{"compound": "Y3Ga2Si3", "space_group": "Cmcm", "method": "r²SCAN", "mean interband ε2 from 800 to 2500 nm": 39}
{"compound": "La2MgPd4Al3", "space_group": "P-4m2", "method": "r²SCAN", "shear modulus [GPa]": 15.7, "Young's modulus [GPa]": 44.5, "Poisson ratio": 0.42, "density [g/cm³]": 6.66, "hydrostatic bulk modulus [GPa]": 93.6, "universal anisotropy index": 1.4}
{"compound": "Ba2AgC", "space_group": "C2/m", "method": "r²SCAN", "density [g/cm³]": 5.08, "energy above competing phases [meV/atom]": 57, "cohesive energy [eV/atom]": 3.77, "states at Fermi level [per eV per atom]": 0.61}
{"compound": "Zr3TaC2N2", "space_group": "R-3m", "system": "+1.5% biaxial strain in the (0001) plane", "method": "r²SCAN", "lowest optical phonon at the zone centre (negative if imaginary) [cm⁻¹]": 109.0}
{"compound": "Fm-3m Pt(111) on I4/mmm Na4OI2(001)", "method": "r2SCAN+rVV10", "remark": "this method failed a lab check: work of separation", "work of separation [J/m²]": 0.722}
{"compound": "Sc3ZrN3", "space_group": "C2/m", "system": "spin-orbit: if heavy", "method": "isotropic Eliashberg theory in r2SCAN", "superconducting temperature by isotropic Eliashberg theory in r2SCAN, with any correction for spin-orbit coupling [K]": 0.8}
{"compound": "Rb3CdZn2F9", "space_group": "P-3m1", "method": "r²SCAN", "mean Bader charge (Rb) [e]": 0.90, "mean Bader charge (Cd) [e]": 1.49, "mean Bader charge (Zn) [e]": 1.52, "mean Bader charge (F) [e]": -0.80}
{"compound": "ordered Hf0.5Ti0.5GeC2", "space_group": "P3m1", "method": "PBEsol", "remark": "doubtful", "static permittivity": 18.8}
{"compound": "glassy Sb-Se-Te-Ge (24 at.% Se, 23 at.% Te and 19 at.% Ge, balance Sb)", "method": "r2SCAN+rVV10", "remark": "a learned potential made the glass", "density [g/cm³]": 5.449, "Young's modulus [GPa]": 22.926, "mean coordination": 2.800, "mean bond length [Å]": 2.699, "formation energy [eV/atom]": -0.026}
{"compound": "Ca2N on ZnO (10-10)", "method": "r2SCAN with HSE06 band edges", "remark": "this method failed its lab check", "electron barrier [eV]": -0.16, "hole barrier [eV]": 2.66}
{"compound": "scheelite-type AgTcO4", "space_group": "I41/a", "system": "(123) surface", "method": "r²SCAN", "surface energy [J/m²]": 0.27}
{"compound": "K4CuZn3F12", "space_group": "I4/mmm", "method": "r2SCAN+U", "electrons per atom (filled shells, F 2p)": 5.8, "band centre from the valence band top (filled shells, F 2p) [eV]": -3.34}
{"compound": "CaLaN4", "space_group": "C2", "method": "r²SCAN", "electron-phonon coupling constant λ": 0.478, "electrons' mean free path at 300 K [nm]": 5.072}
{"compound": "β-Al0.75Ga1.25O3/β-Al1.25Ga0.75O3 on β-Al1.25Ga0.75O3(−201)", "method": "a dielectric-dependent hybrid with spin–orbit coupling", "electron barrier from the first layer into the second [eV]": 0.488, "theoretical first layer's gap [eV]": 6.055, "theoretical second layer's gap [eV]": 6.704}
{"compound": "monoclinic Ni3Sn4 (001) deposited on tetragonal BaNb4O6 (001)", "method": "r2SCAN+rVV10", "work of separation [J/m²]": 1.24, "shortest distance across [Å]": 2.03, "contact potential [eV]": 1.25}
{"compound": "La4AgTe3", "space_group": "P2/c", "method": "r2SCAN+rVV10", "field gradient Vzz (Ag) [×10²¹ V/m²]": 1.61, "field gradient's asymmetry (Ag)": 0.02}